First-principles data

We ran DFT-r2SCAN on Y₇Fe₂Te₂ in Imm2, No. 44 and found that its largest magnetic moment from the spin density integrated over an atomic sphere is 2.58 Bohr magnetons.

We ran r2SCAN + spin-orbit coupling on Cu₂MgSiSe₄ in I4̄2m, No. 121 and found that its undoped Seebeck coefficient at 900 K is -478 uV/K.

When CeHCl₂ in P6₃/mmc, No. 194 is calculated with r2SCAN+rVV10, the per-atom electron population of the occupied Ce(5d) states is 1.7, the per-atom electron population of the occupied Ce(4f) states is 1.2, the Ce 4f-band center vs. VBM (occupied states) is -0.35 eV, the per-atom electron population of the occupied H(1s) states is 1.1, the H 1s-band center vs. VBM (occupied states) is -3.39 eV and the per-atom electron population of the occupied Cl(3p) states is 5.3.

We ran DFT-HSE06 on V on Bi's site in Bi6SeO12 in R-3 (remark: further charges may be stable) and found that its (2+/0) CTL above the VBM is 0.72 eV and its (2+/0) CTL below the CBM is 2.31 eV.

When TaPt₃ in Pmmn, No. 59 (at 600 K) is calculated with DFT-r2SCAN, the cubic-to-harmonic force ratio in percent at classical thermal displacements is 23, the four-phonon percentage of the total scattering rate of heat-carrying phonons is 18 and the coherence contribution to lattice thermal conductivity in percent is 8.

When In₄GaP₄As in I4̄m2, No. 119 is calculated with DFT-PBEsol, the average electron effective mass is 0.04 m₀.

We ran DFT-r2SCAN on Sc₂AuAl₃ in R3̄m, No. 166 and found that its D(EF) is 0.61 per eV per atom.

We ran PET-MAD-S 1.6 (machine-learned potential) on ordered Na₀.₈Cs₀.₂H in R3̄m, No. 166 and found that its ΔHf is -0.20 eV/atom.

When Nb₄Rh₅In in P4/mmm, No. 123 is calculated with DFT-r2SCAN, the 400–700 nm absorption cross section per volume of a sphere in water in the small-particle limit is 11 μm²/μm³ and the 700–1350 nm absorption cross section per volume of a sphere in water in the small-particle limit is 4.7 μm²/μm³.

When Sr₂IrC in Immm, No. 71 is calculated with r2SCAN+rVV10, the ε2 at 0.5 eV excluding the intraband (Drude) term is 9.1, the ε2 at 0.75 eV excluding the intraband (Drude) term is 8.9, the ε2 at 1 eV excluding the intraband (Drude) term is 13, the ε2 at 1.25 eV excluding the intraband (Drude) term is 9.0, the ε2 at 1.5 eV excluding the intraband (Drude) term is 6.2 and the ε2 at 2 eV excluding the intraband (Drude) term is 4.5.

When Ti₄TaAl₅ in P2/m, No. 10 is calculated with r2SCAN+SOC, the ΔHf is -0.43 eV/atom.

We ran BEEF-vdW on a neutral Cu interstitial (Cuᵢ) in SrCu₁₂ in C2/m, No. 12 (26-atom cell, Cu-rich) (remark: doubtful: it includes the strain energy of another functional's geometry) and found that its defect formation enthalpy ΔHf is 2.28 eV.

We ran DFT-PBEsol on In₃Ga₂PSb₄ in Imm2, No. 44 and found that its atomic volume is 30.2 A^3/atom.

When K₃SbS₃ (potassium trithioantimonate(III)) in P2₁3, No. 198 is calculated with r2SCAN+rVV10, the shear elastic modulus is 11 GPa and the elastic modulus is 27 GPa.

We ran r2SCAN + spin-orbit coupling on Hg3MnS2F6 in P-3m1 and found that its spin magnetization is 0.16 T.

We ran r2SCAN+rVV10 with HSE06 band edges on P42/mnm MgF2(101) on P42/mnm FeF2(101) and found that its valence band offset ΔEv (positive if lower in the substrate) is -4.62 eV and its conduction band offset ΔEc (positive if lower in the substrate) is 1.30 eV.